First-principles data

Within r²SCAN+rVV10, LaCuPb (space group P63/mmc) is found to have a unit cell volume of 152.6 Å³, a number of formula units Z of 2 and a volume per atom of 25.44 Å³.

Within r²SCAN, Pt₂Al (space group #139) is found to have a volume of the conventional unit cell of 87.48 Å³, a number of atoms in the cell of 6 and a volume per atom of 14.58 Å³.

MgGeN₂ (space group #194) was studied in PET-OMat-S (machine-learned potential), where its volume of the unit cell equals 113.6 Å³, its number of formula units Z equals 2 and its volume per atom equals 14.20 Å³.

Within PBEsol+D3(BJ), gamma-GeSi₂N₄ is found to have a unit-cell volume (Z = 8) of 489.3 Å³ and a volume per atom of 8.738 Å³.

KAlO₂ (space group #92) was studied in r²SCAN, where its unit cell volume equals 233.9 Å³ and its number of atoms in the cell equals 16.

FeAsO₄ (space group #74) was studied in r²SCAN+U, where its unit-cell volume equals 261.1 Å³ and its number of formula units Z equals 4.

Within PET-MAD-S 1.6 (machine-learned potential), YPdGa (space group Pnma) is found to have a cell volume of 235.3 Å³ and a number of atoms in the cell of 12.

D019 Ti₃Ga was studied in r²SCAN, where its unit cell volume equals 129.7 Å³, its number of formula units Z equals 2 and its volume per atom equals 16.21 Å³.

Within r²SCAN, MnNi₁₄Zn (space group #38) is found to have a cell volume V of 346.9 Å³ and a number of formula units Z of 2.

Within r²SCAN+D3(BJ), WReS₂Se₂ (space group #156) is found to have a unit cell volume (6 atoms) of 114.5 Å³ and a volume per atom of 19.08 Å³.

Within r²SCAN, Y₆NbO₁₂ (space group #148) is found to have a unit cell volume (hexagonal axes, 57 atoms) of 771.8 Å³.

KLaIn2Br6 (space group R3) was studied in r²SCAN+rVV10, where its unit cell volume (hexagonal axes) equals 1126 Å³ and its number of formula units Z equals 3.

Ca₂AuAs (space group #225) was studied in LDA, where its volume of the conventional unit cell equals 349.2 Å³ and its number of formula units Z equals 4.

GaCrMoTe₄ (space group #12) was studied in r²SCAN+rVV10, where its unit-cell volume equals 2940 Å³, its number of atoms in the cell equals 112 and its volume per atom equals 26.25 Å³.

TlBa₆Lu₂Ta₃O₁₈ (space group #147) was studied in r²SCAN, where its cell volume V (30 atoms) equals 445.5 Å³.

Within revPBE, IrCuAl₆ (space group #187) is found to have a volume of the conventional unit cell (Z = 1) of 127.2 Å³.

SnMoSe₄ (space group #164) was studied in optB88-vdW, where its cell volume V equals 288.4 Å³ and its number of atoms in the cell equals 12.

FePtB2 (space group Imma) was studied in PBEsol, where its cell volume (16 atoms) equals 146.4 Å³.

Co2Ni5Pd (space group P4/mmm) was studied in r²SCAN, where its volume of the unit cell equals 90.00 Å³ and its number of atoms in the cell equals 8.

Within LDA, NaNCO (space group #160) is found to have a volume of the conventional unit cell (hexagonal axes) of 155.9 Å³ and a number of atoms in the cell of 12.

Within r²SCAN, Na₄Ba₈IBr₃O₂₄ (space group #221) is found to have a conventional cell volume of 557.6 Å³, a number of formula units Z of 1 and a volume per atom of 13.94 Å³.

Zn₁₆Sn₁₆BiAs₈P₂₃ (space group #3) was studied in r²SCANh, where its cell volume V equals 1501 Å³ and its number of formula units Z equals 1.

Within r²SCANh, PbGeTeO₆ (space group #149) is found to have a unit cell volume (9 atoms) of 122.5 Å³.

Y₂LuAlO (space group #123) was studied in optB86b-vdW, where its cell volume V equals 101.3 Å³ and its number of formula units Z equals 1.